{"compound": "MgAu₂Al", "space_group": "#123", "method": "BEEF-vdW", "lowest zone-center optical phonon frequency (negative if imaginary) [1/cm]": 32.00}
{"compound": "V₁₂Al₃Ge", "space_group": "#47", "method": "r²SCAN+SOC", "density of electronic states g(E) within roughly 0.4 eV on either side of the Fermi level [states/eV per atom]": 1.288}
{"compound": "La₂Mg₃Pt₂Al", "space_group": "#8", "method": "r2SCAN", "remark": "metallic, and in good metals electrons carry most of the heat", "B/G": 2.11, "longitudinal sound velocity [km/s]": 4.00, "transverse speed of sound [km/s]": 2.15, "Debye-averaged speed of sound [km/s]": 2.40, "characteristic Debye temperature Θ [K]": 253, "minimum lattice thermal conductivity κ_min [W/(m·K)]": 0.58}
{"compound": "ZrTaFeAl₃", "space_group": "#160", "method": "PBEsol+DMFT", "largest screened d-shell local moment in the paramagnetic phase [Bohr magnetons]": 1.334, "instantaneous d-shell moment (maximum over sites) [Bohr magnetons]": 2.090, "quasiparticle mass enhancement": 2.192}
{"compound": "W4Mn", "space_group": "I4/m", "method": "r2SCAN", "ρλ along the worst axis [×10⁻¹⁶ Ω m²]": 14.1}
{"compound": "Sr₃Ag₂Ge₄", "space_group": "#12", "method": "r2SCAN", "interband ε2 averaged over 800–2500 nm": 15}
{"compound": "zinc-blende gallium arsenide", "system": "B_Ga–Hᵢ", "method": "r2SCAN", "(+1/0) defect level above the top of the valence band [eV]": 0.21, "(0/−1) defect level above the top of the valence band [eV]": 0.38}
{"compound": "NbNiIn", "space_group": "#216", "method": "r2SCAN", "rms atomic displacement of niobium per Cartesian direction at 0 K [Å]": 0.034, "rms atomic displacement of nickel per Cartesian direction at 0 K [Å]": 0.039, "rms atomic displacement of indium per Cartesian direction at 0 K [Å]": 0.034}